DFT results

r2SCAN+rVV10 run on wurtzite zinc telluride finished: bulk modulus = 52 GPa [expt.: ZnTe (cubic ZnS type, F-43m): bulk modulus = 51 GPa (mean cation polyhedral modulus, equals crystal's by symmetry)]
r2SCAN+rVV10 run on GeSbAsTe (space group R3m) finished: volume = 27.0 Å³/atom
DFT-r2SCAN run on Li2TlInF6 (lithium thallium indium fluoride) (space group R-3, rhombohedral) finished: electron density of states mass = 0.86 m_e, effective density of conduction states at 300 K = 2e+19 per cm³, distance to the next conduction band = 2.43 eV, hole mass = 4.7 m_e, hole density of states mass = 14 m_e, effective density of valence states at 300 K = 1.3e+21 per cm³
r2SCAN + spin-orbit coupling run on Ti-Mn-Ru-Rh compound TiMnRuRh (space group F-43m, cubic) finished: orbital moments (spins along [1 −1 1], Ti) = -0.004 μB, orbital moments (spins along [110], Ti) = -0.001 μB
DFT-r2SCAN run on post-perovskite MgGeO3 (space group Cmcm), (001) surface, ending in half a plane of MgO over O finished: surface energy = 1.32 J/m2
DFT-r2SCAN run on MoN (molybdenum mononitride) (space group P63/mmc, hexagonal) finished: reflectance (450 nm) = 36 %, reflectance (550 nm) = 61 %, reflectance (633 nm) = 69 %, reflectance (650 nm) = 70 %
r2SCAN+rVV10 run on PuO2(SeO3) (space group P21/m) finished: hole mass within layers = 4.2 m_e, hole density of states mass = 3.9 m_e, effective density of valence states at 300 K = 1.9e+20 per cm³, distance to the next valence band of its spin = 0.00 eV, distance to the valence top of the other spin = 0.17 eV
BEEF-vdW run on MgZnSe2 (space group P4/mmm) finished: density of states within about 0.2 eV of the Fermi level = 0.317 states/eV per atom, mean Fermi velocity = 2.859 10⁵ m/s, shear modulus (Hill average) = 35.34 GPa, Young's modulus (Hill average) = 88.76 GPa, elastic constant C11 = 108.9 GPa, elastic constant C12 = 33.28 GPa
DFT-r2SCAN run on zinc-blende ZnS (space group F-43m), Cl on S's site next to Cl on S's site finished: binding energy (positive if they attract) (Cl_S(+1) + Cl_S(+1) → Cl_S–Cl_S(+2)) = -0.43 eV
DFT-r2SCAN run on Zr6P2N (space group C2/m, monoclinic) finished: resistivity times mean free path along worst axis = 36.6 ×10⁻¹⁶ Ω m²
DFT-r2SCAN run on ZrCuSi2 (space group I4/mmm) finished: electrons per atom (filled shells, Zr 4d) = 3.3, band centre from the Fermi level (filled shells, Zr 4d) = -2.74 eV, electrons per atom (filled shells, Cu 3d) = 9.7, band centre from the Fermi level (filled shells, Cu 3d) = -3.91 eV, electrons per atom (filled shells, Si 3p) = 2.9, band centre from the Fermi level (filled shells, Si 3p) = -3.49 eV
PBEsol+SOC run on Nb-In compound Nb2In (space group I4/mmm, tetragonal) (remark: without LO-TO splitting) finished: highest zone-center phonon = 199 cm-1
vdW-DF-C09 run on H6O2ICl (space group R3m, rhombohedral) (remark: doubtful: it relaxed to a cell whose proportions differ from the given one's by over 8%) finished: hole mass (harmonic mean over directions) = 1.371 m_e, shear modulus (Hill average) = 9.27 GPa, Young's modulus (Hill average) = 23.53 GPa, elastic constant C11 = 44.64 GPa, elastic constant C12 = 18.95 GPa, elastic constant C13 = 12.03 GPa
r2SCAN+rVV10 run on Tl3AtF2 (space group P21/m, monoclinic) finished: energy above hull = 3 meV/atom, density = 8.59 g/cm³, formation energy with spin-orbit coupling = -1.346 eV/atom
DFT-HSE06 run on Ba3MgRu2O9 (barium magnesium ruthenium oxide) (space group P-3m1, trigonal) finished: calculated band gap = 2.51 eV
r2SCAN+U run on CrSn2O5 (chromium tin oxide) (space group P-1, triclinic) finished: largest spin moment within a sphere = 3.12 μB, best other order less best altermagnet = -2.0 meV per magnetic atom
DFT-r2SCAN run on Sc2Ir3Si5 (scandium iridium silicide) (space group Ibam, orthorhombic) finished: mean interband ε2 from 800 to 2500 nm = 29
DFT-PBEsol run on Ta-Cu compound Ta3Cu2 (space group I4/mmm, tetragonal) finished: resistivity at 300 K = 21.1 μΩ cm
r2SCAN+rVV10 run on C26H28CoN4O12 (space group P-1, triclinic) finished: magnetic moment = 0.04 μB/atom
r2SCAN with HSE06 band edges run on ordered AlSb0.125As0.875 (space group F-43m, cubic), missing aluminum atom (v_Al), 16e position (0.13, 0.13, 0.13), grown under conditions most conducive to this defect (remark: further charges may be stable) finished: formation energy with Fermi level in mid gap = 2.98 eV
DFT-HSE06 run on Al4GeHfO10 (space group Amm2, orthorhombic), 10 GPa (remark: without LO-TO splitting) finished: highest zone-center phonon = 952 cm-1
DFT-HSE06 run on TiPbSiO5 (space group C2/c, monoclinic) finished: calculated band gap = 3.20 eV
r2SCAN+U run on Ra2MnF6 (radium manganese fluoride) (space group P-3m1, trigonal) finished: sizes of spin moments (with spin-orbit coupling, Mn) = 4.25 μB
DFT-r2SCAN run on RbNiF6 (rubidium nickel fluoride) (space group R-3m, rhombohedral) finished: density = 3.697 g/cm³, mean distance to the nearest neighbour = 1.900 Å, lattice constant a = 7.398 Å, lattice constant c = 7.340 Å, mean distance from the Ni site to its 6 nearest neighbours = 1.764 Å
DFT-r2SCAN run on Li4OsO5 (lithium osmium oxide) (space group I4/m, tetragonal) finished: nearest neighbours (Os–O) = 1.90 Å, nearest neighbours (Li–O) = 1.99 Å
HSE06+D3 run on HfZrSnSe6 (hafnium zirconium tin selenide) (space group R-3, rhombohedral), R-3 site ordering, fraction of unlike pairs = 100% finished: volume = 26.4 Å³/atom
DFT-r2SCAN run on Co-Ni-Rh compound Co2Ni2Rh (space group C2/m, monoclinic) finished: colour CIELAB (L*) = 85, colour CIELAB (a*) = 1, colour CIELAB (b*) = 0.00, colour CIELAB (C*) = 1
DFT-r2SCAN run on ZrCrSi2 (space group Pbam), neutral Zr vacancy, site 8i at 0.17 0.45 0.25, Zr-rich finished: unrelaxed formation energy = 4.03 eV, change of net moment = 0.6 μB
DFT-r2SCAN run on Fe-Ir compound Fe3Ir (space group Fm-3m, cubic) finished: formation energy = -0.16 eV/atom
DFT-r2SCAN run on Ti2InSb3 (titanium indium antimonide) (space group P-4m2, tetragonal) finished: magnetic moment = 0.00 μB/atom
DFT-PBEsol run on AlHf7C2N2 (space group Pmm2, orthorhombic), 4 GPa finished: volume = 14.7 Å³/atom
DFT-r2SCAN run on TlAuS (space group Pmma) finished: r2SCAN gap without the coupling = 0.13 eV